formula; space group; system; theory; remark; result; lab value
Mg3O4Zn; Pm-3m; Mg interstitial, Δμ at the growth limit of lowest defect ΔHf; r2SCAN with HSE06 band edges; further charges may be stable; formation energy at the VBM for charge state +2 1.92 eV; -
O7Rb2U2; P21/c; -; DFT (r2SCAN); -; formation energy from the elements -3.05 eV per atom; O7Rb2U2 (phase not stated): formation enthalpy -3232 kJ/mol (298.15 K, solution calorimetry)
AgCaF6La; P3; electron transport; HSE06 + SOC; -; "Seebeck coefficient α for a doping density of 1e+18/cm³ at 600 K -536 μV/K; Seebeck coefficient α for a doping density of 1e+19/cm³ at 600 K -339 μV/K; Seebeck coefficient α for a doping density of 1e+20/cm³ at 600 K -155 μV/K; Seebeck coefficient α for a doping density of 1e+21/cm³ at 600 K -43 μV/K"; -
Ba2Bi(101); I4/mmm; a half-occupied layer of Ba termination above Ba and Bi; r2SCAN+rVV10; -; E_vac − EF 2.27 eV; -